Task: estimate the r²SCAN result for Hf1 Mo1 in Cmmm, No. 65.
Answer: volume of the conventional unit cell 72.61 Å³ and number of atoms in the cell 4

Q: What does r²SCAN give for N2 Na1 P1 in Pna2_1, No. 33?
A: The unit cell volume (16 atoms) is 172.8 Å³.